DFT results

Task: estimate the LDA result for CuLi2Sb in P63/mmc.
Answer: volume of the unit cell (Z = 2) 134.1 Å³

Q: What does PBE+D3 give for CeIn5Rh in P4/mmm?
A: The volume of the unit cell is 161.3 Å³ and the number of atoms in the cell is 7.

Q: What does MACE-MPA-0 (machine-learned potential) give for Nb6PbTi in Amm2?
A: The volume of the unit cell is 299.2 Å³ and the number of formula units Z is 2.

Task: estimate the optB88-vdW result for Ag2H6LiRh in P-3m1.
Answer: volume of the unit cell (10 atoms) 123.9 Å³

Task: estimate the GGA-PBEsol result for AsCaN4P in Cc.
Answer: volume of the unit cell 351.6 Å³ and number of atoms in the cell 28

Q: What does r²SCAN give for Co2NbY2 in Immm?
A: The volume of the unit cell is 194.6 Å³, the number of atoms in the cell is 10 and the volume per atom is 19.46 Å³.

Task: estimate the SCAN0 result for AgCu2PSe4 in I-42m.
Answer: volume of the unit cell 344.2 Å³ and number of formula units Z 2

Task: estimate the r²SCAN result for CGeMo2 in R-3m.
Answer: volume of the unit cell (hexagonal axes, 12 atoms) 161.3 Å³

Task: estimate the r²SCAN result for NNbSc2 in Immm.
Answer: volume of the unit cell 136.1 Å³, number of formula units Z 2 and volume per atom 17.01 Å³

Task: estimate the HSEsol result for Mg4Cd4Zn7GeSe16 in P1.
Answer: volume of the unit cell (Z = 1) 790.1 Å³

Q: What does r2SCAN+U give for CoK2O4Si in Pca21?
A: The volume of the unit cell (64 atoms) is 926.1 Å³.

Q: What does GGA-PBE give for TiSnS4 in I-4?
A: The volume of the unit cell (12 atoms) is 345.2 Å³.